Simulation summary

* Fe2CoPt6Ni3 in C2/m: r²SCAN+rVV10 unit cell volume 319.3 Å³, number of formula units Z 2, volume per atom 13.30 Å³
* monoclinic Hf2ZrIr6Pt3 in C2/m: SevenNet-0 (machine-learned potential) unit cell volume 382.1 Å³, number of atoms in the cell 24, volume per atom 15.92 Å³
* Fe8Hg in I4/mmm: DFT (PBEsol) unit cell volume (Z = 2) 220.8 Å³
* cubic Pt6AuAs in Fm-3m: PET-OMat-S (machine-learned potential) unit cell volume (32 atoms) 512.4 Å³
* tetragonal Co3NiAg2Al6 in I4mm: HISS (remark: doubtful) unit cell volume 319.5 Å³, number of formula units Z 2, volume per atom 13.31 Å³
* rocksalt CaS in Fm-3m: DFT (PBEsol) unit cell volume (8 atoms) 178.6 Å³
* monoclinic TaNi2SbTe2 in P21/m: r²SCAN+rVV10 unit cell volume 267.4 Å³, number of formula units Z 2
* Ni3Sn4 in C2/m: DFT (r2SCAN) unit cell volume 248.3 Å³, number of atoms in the cell 14